Formula & Space group & Theory & Result \\
\hline
La$_{2}$Au$_{3}$Al$_{4}$Ge & P$\bar{4}$m2, No. 115 & r2SCAN meta-GGA & Bader partial charge averaged over La sites 1.56 e; Bader partial charge averaged over Au sites -2.68 e; Bader partial charge averaged over Al sites 1.57 e; Bader partial charge averaged over Ge sites -1.36 e \\
ScInSe2 & R-3m & HSE06+SOC & intrinsic σ/τ along the a axis at 300 K 0.00022 ×10¹⁸ per Ω m s; intrinsic σ/τ along the a axis at 600 K 0.052 ×10¹⁸ per Ω m s; intrinsic σ/τ along the a axis at 900 K 0.42 ×10¹⁸ per Ω m s; σ$_{cc}$/τ at zero doping and T = 300 K 0.00075 ×10¹⁸ per Ω m s; σ$_{cc}$/τ at zero doping and T = 600 K 0.15 ×10¹⁸ per Ω m s; σ$_{cc}$/τ at zero doping and T = 900 K 1.1 ×10¹⁸ per Ω m s \\
cubic Fe$_{4}$N(110) on a cubic La$_{2}$Hf$_{2}$O$_{7}$(110) substrate & - & r2SCAN+rVV10 & shortest film–substrate distance 1.96 Å; interfacial dipole energy 1.51 eV \\
Hg$_{3}$AsSe$_{4}$I & P6$_{3}$mc, No. 186 & r2SCAN+rVV10 & average self-force constant of Hg 70 N/m; average self-force constant of As 158 N/m; average self-force constant of Se 116 N/m; average self-force constant of I 37 N/m \\